DFT results

RaCe2FeS5 (radium cerium iron sulfide) (#140) by r2SCAN → cohesive energy 5.22 eV atom⁻¹, volumetric mass density 5.50 g/cm^3
V-Cr-Co-Ir compound VCrCoIr (#47) by r2SCAN → optical dielectric constant (real part, 633 nm) 0.30, Im(ε) at 633 nm 37
Li-Pd compound Li15Pd4 (#220) by r2SCAN → average Bader charge of Li 0.84 e, average Bader charge of Pd -3.15 e
Rb2BaInAs2 (Pmc21) by r2SCAN+rVV10 → density of states at the Fermi energy 0.23 per eV per atom
Mg-Mn-Al compound Mg14MnAl (#187) by r2SCAN → resistivity–mean free path product along the worst axis 20.0 ×10⁻¹⁶ Ω m², current spin polarisation P 5 %
Al4Cr2O9 (aluminum chromium oxide) (#165), (10-10) facet, O-terminated, with Al2O2 beneath by r2SCAN+U → surface energy σ 2.24 J/m2
Bi12SnO20 (bismuth tin oxide) (#197), bismuth-on-tin antisite defect (Bi_Sn), growth conditions most conducive to defect formation by r2SCAN with HSE06 band edges → defect formation energy at the valence band maximum (q = -1) 2.04 eV
FrCeZnSe3 (francium cerium zinc selenide) (#63) by r2SCAN+rVV10 → dNN(Zn–Se) 2.43 Å, dNN(Ce–Se) 2.95 Å, dNN(Fr–Se) 3.69 Å
CsSrCO3F (Amm2), La substituting for Sr, 1 in 4 by SevenNet-l3i5 (machine-learned potential) → substitutional energy -0.10 eV
Ag4In3Sn2Sb (silver indium tin antimonide) (#156) by r2SCAN → volumetric mass density 7.827 g/cm^3, average nearest-neighbor distance 2.835 Å, a-axis lattice constant 4.537 Å, average distance from the Ag site to its 8 nearest neighbors 2.885 Å
Sn5Se4 (tin selenide) (#14), T = 300 K by r2SCAN+rVV10 → intragrain lattice thermal conductivity along a for a grain size of 100 nm 0.43 W/m·K, grain-interior phonon thermal conductivity parallel to b at 100 nm grain size 0.47 W/m·K, lattice thermal conductivity κL of an individual 100 nm crystallite along the c axis 0.50 W/m·K
Y8ZnAs3Te4 (R-3m) by r2SCAN+rVV10 → density of states at the Fermi energy 0.22 per eV per atom